DFT results

RuNiAl3 [P3m1, No. 156] by rSCAN → electronic DOS in a window of about ±0.2 eV centered on the Fermi energy 0.597 states/eV per atom
AgIrSr2N [P4/mmm, No. 123] by r2SCAN → principal EFG component Vzz at the Sr site -9.26 ×10²¹ V/m², Sr quadrupolar asymmetry parameter ηQ 0.26, Sr quadrupolar coupling magnitude 68.3 MHz, highest NQR transition frequency for Sr 11.3 MHz, principal EFG component Vzz at the Ag site -4.01 ×10²¹ V/m², Ag quadrupolar asymmetry parameter ηQ 0.00
InAg3Ba, (100) film, about 8 Å thick, with copper in place of the outermost silver by r2SCAN → electronic DOS in a window of about ±0.2 eV centered on the Fermi energy 0.509 states/eV per atom
Ir2NiBa [R-3m, No. 166] by r2SCAN → mean atomic volume 22.9 Å³ per atom
BeCaBaSb2 [Cmc2_1, No. 36] by PET-OMat-S (machine-learned potential) (remark: without LO-TO splitting) → maximum zone-center phonon frequency (no LO-TO splitting) 343 cm^-1
CoFeZr2 [P4/mmm, No. 123] by PBEsol+DMFT → calculated bandgap 0.00 eV
ZrFeRhSi2 [I-4m2] by r2SCAN + SOC → Zr orbital moment for magnetization along the b axis -0.001 μB, Fe orbital moment for magnetization along the b axis 0.055 μB
LaLu0.125Sc0.875O3 [Pnma], random alloy by r2SCAN → mean atomic volume 13.5 Å³ per atom
BaGaAl3 [I4mm] by r2SCAN → E_form -0.36 eV/atom
zinc-blende GaAs [F-43m], interstitial Mn by r2SCAN with HSE06 band edges (remark: further charges may be stable) → (+2/+1) level relative to the valence band maximum 1.04 eV, (+2/+1) level's depth below the conduction band minimum 0.31 eV
AlBiTeO6 [P312, No. 149] by r2SCAN → energy above the convex hull 0.0 meV per atom, atomisation energy per atom 4.63 eV/atom, ρ 6.81 g/cm3, formation energy E_f calculated with spin–orbit coupling (SOC) -1.764 eV/atom
KBrF4 [I4/mcm] by r2SCAN → Br–F nearest-neighbor distance 1.92 angstrom, K–F nearest-neighbor distance 2.73 angstrom
Sn4AuNi2 [R-3m, No. 166], Ni(i)^×, simulation box of 28 atoms by HSE06 → electronic DOS in a window of about ±0.4 eV centered on the Fermi energy 0.281 states/eV per atom
Mg24Tm5 [I-43m, No. 217] by r2SCAN → absorption cross section per unit volume of a small sphere in water from 400 to 700 nm 14 μm²/μm³, absorption cross section per unit volume of a small sphere in water from 700 to 1350 nm 3.3 μm²/μm³
InZn2SbO6 [R3, No. 146] by r2SCAN → net magnetization 0.00 μ_B/atom
Cu3Ge (copper germanide) [Pm-3m, No. 221] by HSE06 → calculated bandgap 0.00 eV